Calculated properties

Calculations on the As vacancy in ZnGaAsS (#160) with r2SCAN with HSE06 band edges (remark: further charges may be stable) yield a (-2/-3) thermodynamic transition level above the valence band edge of 1.83 eV and a (-2/-3) thermodynamic transition level below the conduction band edge of 0.09 eV.
Calculations on a Ni-on-Cu substitution in AgCu2PSe4 (#121) with r2SCAN with HSE06 band edges yield a (+1/0) thermodynamic transition level above the valence band edge of 0.51 eV, a donor ionization energy (+1/0) of 0.74 eV, an acceptor ionization energy (0/-1) of 1.15 eV and a (0/-1) thermodynamic transition level below the conduction band edge of 0.10 eV.
With HSE06, we obtain for the La vacancy in Ba2LaTaO6 (#14) a (+3/+2) thermodynamic transition level above the valence band edge of 1.19 eV, a (+3/+2) thermodynamic transition level below the conduction band edge of 3.90 eV, a (0/-3) thermodynamic transition level above the valence band edge of 1.36 eV and a (0/-3) thermodynamic transition level below the conduction band edge of 3.73 eV.
Calculations on Mg on Cu's site in NdCuS2 (P21/c) with r2SCAN with HSE06 band edges (remark: 4f levels left out) yield a (+1/0) thermodynamic transition level above the valence band edge of 2.05 eV and a donor ionization energy (+1/0) of 0.02 eV.
Calculations on Cd vacancy in AgCdInSe3 (Cm) with r2SCAN+rVV10 with HSE06 band edges (remark: further charges may be stable) yield a (-1/-2) thermodynamic transition level above the valence band edge of 0.46 eV and a (-1/-2) thermodynamic transition level below the conduction band edge of 0.28 eV.
With r2SCAN with HSE06 band edges, we obtain for the Mg self-interstitial in β-MgMoO4 (#12) (remark: further charges may be stable) a (+2/+1) thermodynamic transition level above the valence band edge of 3.25 eV and a (+2/+1) thermodynamic transition level below the conduction band edge of 1.94 eV.
Calculations on F on S's site in CuSCN (P63mc) with DD-RSH-CAM (remark: further charges may be stable) yield an acceptor ionization energy (0/-1) of 2.89 eV and a (0/-1) thermodynamic transition level below the conduction band edge of 1.61 eV.
Calculations on a N-on-O substitution in NaCaSiO3(OH) (#4) (Wyckoff position 2a (0.29, 0.69, 0.29)) with HSE06 (remark: further charges may be stable) yield a (+2/+1) thermodynamic transition level above the valence band edge of 0.94 eV, a (+2/+1) thermodynamic transition level below the conduction band edge of 5.36 eV, a (+1/-1) thermodynamic transition level above the valence band edge of 2.30 eV and a (+1/-1) thermodynamic transition level below the conduction band edge of 3.99 eV.
Calculations on the vanadium vacancy in orthorhombic BiVO4 with HSE06 yield a (-1/-5) thermodynamic transition level above the valence band edge of 1.88 eV and a (-1/-5) thermodynamic transition level below the conduction band edge of 1.85 eV.
With HSE06, we obtain for the Ga self-interstitial in Ga7AlSb8 (#216) (remark: further charges may be stable) a (+1/0) thermodynamic transition level above the valence band edge of 0.93 eV and a donor ionization energy (+1/0) of 0.00 eV.
With PBE0, we obtain for the vacancy-Mg pair (V_O–Mg_Hf) in baddeleyite-type HfO2 an acceptor ionization energy (0/-1) of 4.83 eV and a (-1/-2) thermodynamic transition level above the valence band edge of 5.36 eV.
Calculations on Pt on Zr's site in amorphous ZrO2 (mean over sites) with HSE06 (remark: this method failed its lab check; a learned potential made the glass) yield a (-2/-3) thermodynamic transition level above the valence band edge of 4.44 eV, a (-2/-3) thermodynamic transition level below the conduction band edge of 0.77 eV, a (-3/-4) thermodynamic transition level above the valence band edge of 3.85 eV, a (-3/-4) thermodynamic transition level below the conduction band edge of 1.36 eV, a (0/-2) thermodynamic transition level above the valence band edge of 2.58 eV and a (0/-2) thermodynamic transition level below the conduction band edge of 2.63 eV.